## CaMg3Si4O12 [C2]
r2SCAN results
phonon cutoff frequency: 1139 cm⁻¹
frequency of the highest longitudinal optical (LO) mode at the Γ point: 1126 cm⁻¹
average phonon frequency ⟨ω⟩: 489 cm⁻¹
TD derived from the average phonon frequency: 938 K
maximum phonon gap width Δω_max: 151 cm⁻¹
zero-point energy correction: 90.9 meV per atom

## monoclinic CrSO4·3H2O [Cc, No. 9]
r2SCAN+U results
phonon cutoff frequency: 3607 cm⁻¹
frequency of the highest longitudinal optical (LO) mode at the Γ point: 3607 cm⁻¹
average phonon frequency ⟨ω⟩: 951 cm⁻¹
TD derived from the average phonon frequency: 1825 K
maximum phonon gap width Δω_max: 1458 cm⁻¹
zero-point energy correction: 176.9 meV per atom

## tetragonal GeS2 [I-42d, No. 122]
r2SCAN results
phonon cutoff frequency: 420 cm⁻¹
frequency of the highest longitudinal optical (LO) mode at the Γ point: 420 cm⁻¹
average phonon frequency ⟨ω⟩: 235 cm⁻¹
TD derived from the average phonon frequency: 452 K
maximum phonon gap width Δω_max: 98 cm⁻¹
zero-point energy correction: 43.8 meV per atom
experiment: GeS2 (amorphous): Debye temperature = 170 K (low-temperature limit)

## orthorhombic Sn7TiO16 [Immm, No. 71]
r2SCAN results
phonon cutoff frequency: 776 cm⁻¹
average phonon frequency ⟨ω⟩: 384 cm⁻¹
TD derived from the average phonon frequency: 737 K
maximum phonon gap width Δω_max: 7 cm⁻¹
zero-point energy correction: 71.5 meV per atom
isochoric specific heat capacity (298 K): 0.390 J g⁻¹ K⁻¹

## tetragonal AgYTe2 [P-421m, No. 113]
r2SCAN+rVV10 results
phonon cutoff frequency: 197 cm⁻¹
frequency of the highest longitudinal optical (LO) mode at the Γ point: 197 cm⁻¹
average phonon frequency ⟨ω⟩: 100 cm⁻¹
TD derived from the average phonon frequency: 192 K
maximum phonon gap width Δω_max: 0 cm⁻¹
zero-point energy correction: 18.6 meV per atom

## monoclinic MoK2O3S [C2/m, No. 12]
r2SCAN results
phonon cutoff frequency: 921 cm⁻¹
frequency of the highest longitudinal optical (LO) mode at the Γ point: 921 cm⁻¹
average phonon frequency ⟨ω⟩: 276 cm⁻¹
TD derived from the average phonon frequency: 530 K
maximum phonon gap width Δω_max: 330 cm⁻¹
zero-point energy correction: 51.4 meV per atom

## rhombohedral IrCaSr3O6 [R-3c, No. 167]
r2SCAN results
remark: may be too low, without LO-TO splitting
phonon cutoff frequency: 614 cm⁻¹

## trigonal Pb3Zn3TeO14P2 [P321, No. 150]
r2SCAN results
phonon cutoff frequency: 1110 cm⁻¹
frequency of the highest longitudinal optical (LO) mode at the Γ point: 1101 cm⁻¹
average phonon frequency ⟨ω⟩: 381 cm⁻¹
TD derived from the average phonon frequency: 732 K
maximum phonon gap width Δω_max: 210 cm⁻¹
zero-point energy correction: 70.9 meV per atom

## monoclinic Mn4Sr7O15 [P21/c, No. 14]
r2SCAN+U results
phonon cutoff frequency: 818 cm⁻¹
average phonon frequency ⟨ω⟩: 325 cm⁻¹
TD derived from the average phonon frequency: 624 K
maximum phonon gap width Δω_max: 0 cm⁻¹
zero-point energy correction: 60.5 meV per atom
isochoric specific heat capacity (298 K): 0.480 J g⁻¹ K⁻¹

## α-EuB3O6
r2SCAN results
remark: has imaginary modes; may be too low, without LO-TO splitting
phonon cutoff frequency: 1467 cm⁻¹

## orthorhombic AlCa3As3 [Pnma, No. 62]
r2SCAN results
phonon cutoff frequency: 352 cm⁻¹
average phonon frequency ⟨ω⟩: 174 cm⁻¹
TD derived from the average phonon frequency: 333 K
maximum phonon gap width Δω_max: 33 cm⁻¹
zero-point energy correction: 32.3 meV per atom
isochoric specific heat capacity (298 K): 0.439 J g⁻¹ K⁻¹

## orthorhombic Ga6La4O15 [Ima2, No. 46]
r2SCAN results
phonon cutoff frequency: 761 cm⁻¹
frequency of the highest longitudinal optical (LO) mode at the Γ point: 761 cm⁻¹
average phonon frequency ⟨ω⟩: 336 cm⁻¹
TD derived from the average phonon frequency: 644 K
maximum phonon gap width Δω_max: 13 cm⁻¹
zero-point energy correction: 62.4 meV per atom

## hexagonal Hf [P63/mmc, No. 194]
r2SCAN results
phonon cutoff frequency: 136 cm⁻¹
average phonon frequency ⟨ω⟩: 96 cm⁻¹
TD derived from the average phonon frequency: 185 K
maximum phonon gap width Δω_max: 0 cm⁻¹
zero-point energy correction: 17.9 meV per atom
isochoric specific heat capacity (298 K): 0.137 J g⁻¹ K⁻¹
experiment: Hf (phase not stated): Debye temperature = 252 K (mostly from low-temperature calorimetry)

## monoclinic WCoSmNaO6 [P21, No. 4]
r2SCAN+U results
phonon cutoff frequency: 883 cm⁻¹
frequency of the highest longitudinal optical (LO) mode at the Γ point: 880 cm⁻¹
average phonon frequency ⟨ω⟩: 335 cm⁻¹
TD derived from the average phonon frequency: 642 K
maximum phonon gap width Δω_max: 19 cm⁻¹
zero-point energy correction: 62.2 meV per atom

## orthorhombic MgSrSi [Pnma, No. 62]
r2SCAN results
remark: may be too low, without LO-TO splitting
phonon cutoff frequency: 301 cm⁻¹

## NiCo4S8 [F-43m]
r2SCAN results
phonon cutoff frequency: 388 cm⁻¹
average phonon frequency ⟨ω⟩: 249 cm⁻¹
TD derived from the average phonon frequency: 478 K
maximum phonon gap width Δω_max: 20 cm⁻¹
zero-point energy correction: 46.4 meV per atom
isochoric specific heat capacity (298 K): 0.517 J g⁻¹ K⁻¹

## monoclinic Ba2B2O5 [P21/c, No. 14]
r2SCAN results
phonon cutoff frequency: 1471 cm⁻¹
frequency of the highest longitudinal optical (LO) mode at the Γ point: 1471 cm⁻¹
average phonon frequency ⟨ω⟩: 470 cm⁻¹
TD derived from the average phonon frequency: 901 K
maximum phonon gap width Δω_max: 219 cm⁻¹
zero-point energy correction: 87.4 meV per atom

## hexagonal ZrSe2 [P63mc, No. 186]
r2SCAN+rVV10 results
phonon cutoff frequency: 263 cm⁻¹
average phonon frequency ⟨ω⟩: 147 cm⁻¹
TD derived from the average phonon frequency: 283 K
maximum phonon gap width Δω_max: 0 cm⁻¹
zero-point energy correction: 27.4 meV per atom
isochoric specific heat capacity (298 K): 0.286 J g⁻¹ K⁻¹

## YOF [P21/c]
r2SCAN results
phonon cutoff frequency: 636 cm⁻¹
frequency of the highest longitudinal optical (LO) mode at the Γ point: 636 cm⁻¹
average phonon frequency ⟨ω⟩: 299 cm⁻¹
TD derived from the average phonon frequency: 573 K
maximum phonon gap width Δω_max: 0 cm⁻¹
zero-point energy correction: 55.6 meV per atom

## rhombohedral YCrB2O6 [R-3, No. 148]
r2SCAN+U results
phonon cutoff frequency: 1366 cm⁻¹
frequency of the highest longitudinal optical (LO) mode at the Γ point: 1366 cm⁻¹
average phonon frequency ⟨ω⟩: 539 cm⁻¹
TD derived from the average phonon frequency: 1035 K
maximum phonon gap width Δω_max: 268 cm⁻¹
zero-point energy correction: 100.3 meV per atom

## trigonal ZrRb2As2S6 [P-3, No. 147]
r2SCAN+rVV10 results
phonon cutoff frequency: 390 cm⁻¹
average phonon frequency ⟨ω⟩: 178 cm⁻¹
TD derived from the average phonon frequency: 341 K
maximum phonon gap width Δω_max: 71 cm⁻¹
zero-point energy correction: 33.0 meV per atom
isochoric specific heat capacity (298 K): 0.419 J g⁻¹ K⁻¹

## Hf5GaSn3 [P63/mcm]
r2SCAN results
phonon cutoff frequency: 230 cm⁻¹
average phonon frequency ⟨ω⟩: 131 cm⁻¹
TD derived from the average phonon frequency: 251 K
maximum phonon gap width Δω_max: 0 cm⁻¹
zero-point energy correction: 24.3 meV per atom
isochoric specific heat capacity (298 K): 0.164 J g⁻¹ K⁻¹

## rhombohedral PdCaF6 [R-3, No. 148]
r2SCAN results
phonon cutoff frequency: 662 cm⁻¹
frequency of the highest longitudinal optical (LO) mode at the Γ point: 662 cm⁻¹
average phonon frequency ⟨ω⟩: 294 cm⁻¹
TD derived from the average phonon frequency: 565 K
maximum phonon gap width Δω_max: 211 cm⁻¹
zero-point energy correction: 54.7 meV per atom

## monoclinic Si2TeSe3 [Cm, No. 8]
r2SCAN+rVV10 results
phonon cutoff frequency: 497 cm⁻¹
average phonon frequency ⟨ω⟩: 204 cm⁻¹
TD derived from the average phonon frequency: 391 K
maximum phonon gap width Δω_max: 95 cm⁻¹
zero-point energy correction: 37.9 meV per atom
isochoric specific heat capacity (298 K): 0.318 J g⁻¹ K⁻¹